{"formula": "orthorhombic RbAgSe4", "sg": "No. 19", "case": "I dopant on a Se site (I_Se), position 4a, x/a = 0.19, y/b = 0.86, z/c = 0.1", "xc": "r2SCAN+rVV10 with HSE06 band edges", "E_ZPL (hole capture, initial charge -1) [eV]": 1.02, "relaxation energy for hole capture in charge state -1 [eV]": 0.47, "average vibrational quantum for hole capture by a center of charge -1 [meV]": 7, "lower-bound estimate of the Huang–Rhys parameter S for hole trapping in charge state -1": 69.4, "classical barrier for nonradiative hole capture in charge state -1 [eV]": 0.16, "luminescence peak if a centre of charge -1 captures a hole radiatively [eV]": 0.55}
{"formula": "monoclinic OsSbSe", "sg": "No. 14", "case": "121Sb Mössbauer spectrum", "xc": "r2SCAN", "Sb Mössbauer isomer shift with respect to InSb [mm/s]": 0.23, "eQV_zz(Sb) [mm/s]": -16.87, "zz component of the Sb electric-field-gradient tensor in its principal axis system [×10²¹ V/m²]": 38.5, "quadrupole asymmetry parameter for antimony": 0.17}